Calculated properties

Calculations on SiO2 [C2221] (+1% biaxial strain in the (001) plane) with r²SCAN yield a maximum distance from O to its first-shell neighbors of 1.614 Å.